Simulation summary

Task: estimate the r²SCAN result for LiCaN [Pnma].
Answer: conventional cell volume 169.7 Å³, number of formula units Z 4 and volume per atom 14.14 Å³

Task: estimate the PBEsol result for HfTiN2 [R-3m].
Answer: conventional cell volume (hexagonal axes) 124.8 Å³ and number of formula units Z 3

Task: estimate the RPBE result for MgZnAl₄O₈ [F-43m].
Answer: conventional cell volume 557.6 Å³ and number of formula units Z 4

Task: estimate the r²SCAN result for Ba₃Sc(CO₃)F₇ [Cmcm].
Answer: conventional cell volume 922.2 Å³ and number of formula units Z 4

Q: What does PET-OMAD-S (machine-learned potential) give for Sr₂MgAlIn₂ [Cm]?
A: The conventional cell volume (Z = 2) is 335.2 Å³.

Task: estimate the PBEsol result for Ca₂H₂S₃ [P-3m1].
Answer: conventional cell volume (Z = 1) 139.0 Å³ and volume per atom 19.86 Å³

Q: What does PBE give for NbMo₃Si₃Ge [Pm]?
A: The conventional cell volume is 125.3 Å³, the number of atoms in the cell is 8 and the volume per atom is 15.66 Å³.

Task: estimate the rMS-RPBEl result for PdNiP [P-62m].
Answer: conventional cell volume (Z = 3) 111.4 Å³

Task: estimate the AM05 result for Rh₅GaP [P4/mmm].
Answer: conventional cell volume 96.67 Å³ and number of atoms in the cell 7

Q: What does HISS give for Ba₆Os₂N₆O [R-3] (remark: doubtful: the cell isn't fully relaxed)?
A: The conventional cell volume (hexagonal axes, 45 atoms) is 967.7 Å³.

Q: What does r²SCAN give for B2 NiGa [Pm-3m]?
A: The conventional cell volume is 23.86 Å³ and the number of atoms in the cell is 2.

Task: estimate the MACE-MPA-0 (machine-learned potential) result for PdGeO2 [R-3m].
Answer: conventional cell volume (hexagonal axes) 149.5 Å³, number of formula units Z 3 and volume per atom 12.46 Å³

Q: What does MACE-MPA-0 (machine-learned potential) give for lithium bismuthate (LiBiO₃) [R-3]?
A: The conventional cell volume (hexagonal axes) is 390.2 Å³ and the number of atoms in the cell is 30.

Task: estimate the TM result for YNiLi [Pmma].
Answer: conventional cell volume 120.7 Å³, number of formula units Z 2 and volume per atom 20.12 Å³

Q: What does r²SCAN give for SrMgPdGe₂ [F222]?
A: The conventional cell volume is 416.0 Å³ and the number of atoms in the cell is 20.

Q: What does HSE06 give for Rh₃Pd₃Zn₃In₂Ga [Cmm2]?
A: The conventional cell volume (Z = 2) is 356.8 Å³.